Calculated properties

rhombohedral cadmium metastannate; r²SCAN; surface V_O formation energy 3.51 eV
YMoO3 (space group R-3); r²SCAN+U; surface V_O formation energy 5.11 eV